Calculated properties

Q: What does DD-RSH-CAM give for MgCdHf2Ti2O10 [Cm]?
A: The median optical transition energy E_med is 11.02 eV.